- cubic AlMgNiPt (F-43m, #216): HISS conventional cell volume 218.7 Å³, number of formula units Z 4
- CdGaTeI3 (Cm): r²SCAN+rVV10 unit-cell volume (12 atoms) 448.3 Å³
- tetragonal HfPtSr (P4/nmm, #129): MS0 conventional cell volume 161.3 Å³, number of formula units Z 2, volume per atom 26.88 Å³
- rhombohedral GaGePb (R-3m, #166): r²SCAN+SOC unit-cell volume (hexagonal axes, Z = 6) 502.5 Å³
- Sc4TeSe2 (Cmcm): r2SCAN unit cell volume (28 atoms) 622.2 Å³, volume per atom 22.22 Å³
- tetragonal Ag2Si2U (I4/mmm, #139): HSE06 cell volume (Z = 2) 188.9 Å³
- tetragonal CoFe3Ni6Pd2 (P4mm, #99): PET-OMat-S (machine-learned potential) volume of the unit cell 142.5 Å³, number of atoms in the cell 12, volume per atom 11.88 Å³
- zinc-blende CdS: PBEsol cell volume 198.5 Å³, number of formula units Z 4